First-principles data

* MnCs3O3 [P-1]: r2SCAN+U one-dimensional r.m.s. amplitude of vibration of cesium atoms at 298 K 0.142 Å, one-dimensional r.m.s. amplitude of vibration of manganese atoms at 298 K 0.110 Å, one-dimensional r.m.s. amplitude of vibration of oxygen atoms at 298 K 0.141 Å
* platinum disulphide [P63mc]: r2SCAN+rVV10 one-dimensional r.m.s. amplitude of vibration of platinum atoms at 298 K 0.064 Å, one-dimensional r.m.s. amplitude of vibration of sulfur atoms at 298 K 0.075 Å
* MgCuLaS3 [P21/m]: r²SCAN one-dimensional r.m.s. amplitude of vibration of lanthanum atoms at 298 K 0.085 Å, one-dimensional r.m.s. amplitude of vibration of copper atoms at 298 K 0.113 Å, one-dimensional r.m.s. amplitude of vibration of magnesium atoms at 298 K 0.102 Å, one-dimensional r.m.s. amplitude of vibration of sulfur atoms at 298 K 0.089 Å
* Nb6SrK2Cl18 [R-3]: r²SCAN one-dimensional r.m.s. amplitude of vibration of potassium atoms at 298 K 0.227 Å, one-dimensional r.m.s. amplitude of vibration of strontium atoms at 298 K 0.124 Å, one-dimensional r.m.s. amplitude of vibration of niobium atoms at 298 K 0.101 Å, one-dimensional r.m.s. amplitude of vibration of chlorine atoms at 298 K 0.134 Å
* RhNiP [P4/nmm]: r²SCAN one-dimensional r.m.s. amplitude of vibration of nickel atoms at 298 K 0.067 Å, one-dimensional r.m.s. amplitude of vibration of rhodium atoms at 298 K 0.072 Å, one-dimensional r.m.s. amplitude of vibration of phosphorus atoms at 298 K 0.066 Å
* ordered Hg0.5Zn0.5Te [Pmn21]: r2SCAN+rVV10 one-dimensional r.m.s. amplitude of vibration of mercury atoms at 298 K 0.203 Å, one-dimensional r.m.s. amplitude of vibration of zinc atoms at 298 K 0.148 Å, one-dimensional r.m.s. amplitude of vibration of tellurium atoms at 298 K 0.143 Å
* scandium sesquioxide [R-3c]: r²SCAN one-dimensional r.m.s. amplitude of vibration of scandium atoms at 298 K 0.063 Å, one-dimensional r.m.s. amplitude of vibration of oxygen atoms at 298 K 0.072 Å
* Y7LaO12 [C2/c]: r²SCAN one-dimensional r.m.s. amplitude of vibration of lanthanum atoms at 298 K 0.074 Å, one-dimensional r.m.s. amplitude of vibration of yttrium atoms at 298 K 0.064 Å, one-dimensional r.m.s. amplitude of vibration of oxygen atoms at 298 K 0.077 Å